| Crystal | Symmetry | System | Theory | Remark | Result |
|---|---|---|---|---|---|
| BaCuCrTe$_{3}$ | P2$_{1}$/m, #11 | (010) surface, thickness t = 6.3 Å | HSE06 | doubtful: the k-points may have missed a band edge, or a crossing of bands | E$_{vac}$ − E$_{VBM}$ 4.07 eV |
| SiAs9 | C2/m | - | r²SCAN | - | density ρ 2.14 g/cm3; atomisation energy per atom 3.05 eV/atom |
| Al$_{0.77}$Si$_{0.23}$O$_{0.646}$N$_{0.646}$ glass | - | - | r2SCAN+rVV10 | a learned potential made the glass; this method failed its lab check; its conductivities tend to be low | Allen-Feldman thermal conductivity at 600 K 1.82 W/mK |
| YScIn$_{2}$O$_{6}$ | R3, #146 | - | r²SCAN | - | B/G 2.53; longitudinal wave velocity 6.62 km/s; transverse sound velocity 3.37 km/s; mean sound speed 3.78 km/s; θ$_{D}$ 479 K; glass limit of κ$_{lat}$ 1.3 W/mK |